First-principles data

We ran r²SCAN+rVV10 on Pa<sub>2</sub>N<sub>3</sub>Cl in C2/m, no. 12 (temperature: 300 K) and found that its κ<sub>L</sub> is 6.1 W m⁻¹ K⁻¹, its lattice thermal conductivity without isotope scattering is 6.1 W m⁻¹ K⁻¹, its κ<sub>ph</sub> with boundary scattering for 100 nm grains is 4.0 W m⁻¹ K⁻¹, its lattice thermal diffusivity (D<sub>lat</sub>) is 3.1 mm²/s, its C<sub>V</sub> is 1.94 MJ/(m³ K) and its specific-heat-weighted anharmonic phonon linewidth in percent of frequency is 1.6. When Cr2ZrS4 in C2/m (at 300 K) is calculated with DFT (r2SCAN) (remark: metallic, and in good metals electrons carry most of the heat; the lattice part leaves out scattering by electrons, so may be too high), the κ<sub>L</sub> is 4.6 W m⁻¹ K⁻¹, the lattice thermal conductivity without isotope scattering is 4.7 W m⁻¹ K⁻¹, the κ<sub>ph</sub> with boundary scattering for 100 nm grains is 3.1 W m⁻¹ K⁻¹, the lattice thermal diffusivity (D<sub>lat</sub>) is 2.3 mm²/s, the C<sub>V</sub> is 2.01 MJ/(m³ K) and the specific-heat-weighted anharmonic phonon linewidth in percent of frequency is 1.8. When CaCoF<sub>6</sub> in R-3, no. 148 (temperature: 300 K) is calculated with r²SCAN+U, the κ<sub>L</sub> along a is 1.5 W m⁻¹ K⁻¹, the lattice thermal conductivity κ<sub>l</sub> in the b direction is 1.5 W m⁻¹ K⁻¹ and the lattice thermal conductivity along the c axis is 2.2 W m⁻¹ K⁻¹. We ran r²SCAN+U on ErCrTeO<sub>6</sub> in P-31c, no. 163 (temperature: 300 K) and found that its κ<sub>L</sub> along a is 13 W m⁻¹ K⁻¹, its lattice thermal conductivity κ<sub>l</sub> in the b direction is 13 W m⁻¹ K⁻¹ and its lattice thermal conductivity along the c axis is 11 W m⁻¹ K⁻¹. When Sr<sub>3</sub>V<sub>2</sub>O<sub>3</sub>S<sub>4</sub> in P6<sub>3</sub>, no. 173 (temperature: 300 K) is calculated with DFT (r2SCAN), the κ<sub>L</sub> along a is 1.1 W m⁻¹ K⁻¹, the lattice thermal conductivity κ<sub>l</sub> in the b direction is 1.1 W m⁻¹ K⁻¹ and the lattice thermal conductivity along the c axis is 1.9 W m⁻¹ K⁻¹. When MgMn<sub>2</sub>(PO<sub>4</sub>)<sub>2</sub> in P-1, no. 2 (temperature: 300 K) is calculated with r²SCAN+U, the κ<sub>L</sub> is 4.4 W m⁻¹ K⁻¹, the lattice thermal conductivity without isotope scattering is 4.4 W m⁻¹ K⁻¹, the κ<sub>ph</sub> with boundary scattering for 100 nm grains is 3.2 W m⁻¹ K⁻¹, the lattice thermal diffusivity (D<sub>lat</sub>) is 1.9 mm²/s, the C<sub>V</sub> is 2.31 MJ/(m³ K) and the specific-heat-weighted anharmonic phonon linewidth in percent of frequency is 2.7. When Ni<sub>2</sub>Ge<sub>3</sub>O<sub>8</sub> in C2/m, no. 12 (temperature: 300 K) is calculated with r²SCAN+U, the κ<sub>L</sub> is 19 W m⁻¹ K⁻¹, the lattice thermal conductivity without isotope scattering is 19 W m⁻¹ K⁻¹, the κ<sub>ph</sub> with boundary scattering for 100 nm grains is 9.2 W m⁻¹ K⁻¹, the lattice thermal diffusivity (D<sub>lat</sub>) is 6.4 mm²/s, the C<sub>V</sub> is 2.90 MJ/(m³ K) and the specific-heat-weighted anharmonic phonon linewidth in percent of frequency is 1.4. We ran r²SCAN+rVV10 on Ba<sub>2</sub>Hf<sub>3</sub>S<sub>8</sub> in C2/m, no. 12 (temperature: 300 K) and found that its κ<sub>L</sub> along a is 2.5 W m⁻¹ K⁻¹, its lattice thermal conductivity κ<sub>l</sub> in the b direction is 2.5 W m⁻¹ K⁻¹ and its lattice thermal conductivity along the c axis is 3.7 W m⁻¹ K⁻¹.